DFT results

r²SCAN run on In4SbTe3 (#139) finished: Wulff-shape surface energy Σγ_hkl A_hkl/ΣA_hkl = 0.26 J m-2, Wulff shape flatness = 1, Wulff shape elongation = 1.04, energy of formation for a particle 5 nanometres in size = -0.265 eV/atom
r2SCAN+rVV10 run on chalcopyrite CuInS2 finished: Wulff-shape surface energy Σγ_hkl A_hkl/ΣA_hkl = 0.69 J m-2, largest {hkl} Wulff area fraction = 40 %, Wulff shape flatness = 1, Wulff shape elongation = 1.19, sphericity of the equilibrium crystal shape = 0.93, energy of formation for a particle 5 nanometres in size = -0.522 eV/atom